According to DFT-PBEsol, In4PAs2Sb in P-4m2, #115 has a lowest optical phonon at the zone centre (negative if imaginary) of 36.51 cm⁻¹.